Simulation summary

Calculations on In on Sn's site in SrZnSn(PO4)2 (P-1) with r2SCAN with HSE06 band edges yield a zero phonon line (electron capture at charge 0) of 2.73 eV, a relaxation energy (electron capture at charge 0) of 1.48 eV, a mean phonon energy (electron capture at charge 0) of 46 meV, a lower bound on the Huang Rhys factor (electron capture at charge 0) of 32.2, a classical barrier to nonradiative capture (electron capture at charge 0) of 0.26 eV and an emission peak if radiative (electron capture at charge 0) of 1.25 eV.
Calculations on Np2S5Sr (P21/c, monoclinic) with r2SCAN meta-GGA yield a mean Bader charge (Sr) of 1.55 e, a mean Bader charge (Np) of 2.05 e and a mean Bader charge (S) of -1.13 e.